Computed values

EuGdAgTe3 (P2_1/m, no. 11) by r2SCAN+rVV10 -> energy above the ground-state hull 0.0 meV/atom, cohesive energy (E_coh) 4.28 eV per atom, D(EF) 0.15 per eV per atom, Sommerfeld constant without mass enhancement 2.10 mJ/(mol K²), ρ_calc 7.18 g/cm3, formation energy with SOC -1.382 eV per atom
BaCaRh2Si2 (P4mm, no. 99) by r2SCAN+rVV10 -> energy above the ground-state hull 23 meV/atom, cohesive energy (E_coh) 5.13 eV per atom, D(EF) 0.45 per eV per atom, Sommerfeld constant without mass enhancement 6.36 mJ/(mol K²), ρ_calc 5.14 g/cm3
BiTaTe2 (P1) by r2SCAN+rVV10 -> energy above the ground-state hull 76 meV/atom, cohesive energy (E_coh) 4.22 eV per atom, D(EF) 0.28 per eV per atom, Sommerfeld constant without mass enhancement 2.64 mJ/(mol K²), ρ_calc 9.26 g/cm3, formation energy with SOC -0.249 eV per atom
Ni3Be2Si2 (R3m, no. 160) by DFT (r2SCAN) -> energy above the ground-state hull 15 meV/atom, cohesive energy (E_coh) 4.87 eV per atom, D(EF) 0.32 per eV per atom, Sommerfeld constant without mass enhancement 5.18 mJ/(mol K²), ρ_calc 5.64 g/cm3
Ca2PdPt3Sb4 (P-4m2, no. 115) by DFT (r2SCAN) -> energy above the ground-state hull 72 meV/atom, cohesive energy (E_coh) 4.33 eV per atom, D(EF) 0.43 per eV per atom, Sommerfeld constant without mass enhancement 10.1 mJ/(mol K²), ρ_calc 9.22 g/cm3, formation energy with SOC -0.755 eV per atom
LaSc2Ag (P4/mmm, no. 123) by DFT (r2SCAN) -> energy above the ground-state hull 60 meV/atom, cohesive energy (E_coh) 3.80 eV per atom, D(EF) 1.01 per eV per atom, Sommerfeld constant without mass enhancement 9.48 mJ/(mol K²), ρ_calc 5.53 g/cm3
ScFe6In6 (Immm, no. 71) by DFT (r2SCAN) -> energy above the ground-state hull 87 meV/atom, cohesive energy (E_coh) 3.61 eV per atom, D(EF) 0.59 per eV per atom, Sommerfeld constant without mass enhancement 18.2 mJ/(mol K²), ρ_calc 7.94 g/cm3
BaPd2Zn3 (Cmcm, no. 63) by DFT (r2SCAN) -> energy above the ground-state hull 0.0 meV/atom, cohesive energy (E_coh) 2.97 eV per atom, D(EF) 0.50 per eV per atom, Sommerfeld constant without mass enhancement 7.02 mJ/(mol K²), ρ_calc 7.59 g/cm3
Ca3Ni6Pd2Pt (R-3m, no. 166) by DFT (r2SCAN) -> energy above the ground-state hull 55 meV/atom, cohesive energy (E_coh) 4.34 eV per atom, D(EF) 0.57 per eV per atom, Sommerfeld constant without mass enhancement 16.1 mJ/(mol K²), ρ_calc 7.85 g/cm3, formation energy with SOC -0.331 eV per atom
Sc4GeSbSe2 (P2/m, no. 10) by DFT (r2SCAN) -> energy above the ground-state hull 36 meV/atom, cohesive energy (E_coh) 4.90 eV per atom, D(EF) 0.27 per eV per atom, Sommerfeld constant without mass enhancement 5.04 mJ/(mol K²), ρ_calc 5.03 g/cm3, formation energy with SOC -1.446 eV per atom
K6MnF12 (R-3, no. 148) by r2SCAN+U -> energy above the ground-state hull 68 meV/atom, D(EF) 0.62 per eV per atom, Sommerfeld constant without mass enhancement 27.7 mJ/(mol K²), ρ_calc 2.46 g/cm3
IrGe13Si17P (Pm, no. 6) by DFT (r2SCAN) -> energy above the ground-state hull 78 meV/atom, cohesive energy (E_coh) 4.38 eV per atom, D(EF) 0.08 per eV per atom, Sommerfeld constant without mass enhancement 6.1 mJ/(mol K²), ρ_calc 4.08 g/cm3, formation energy with SOC 0.004 eV per atom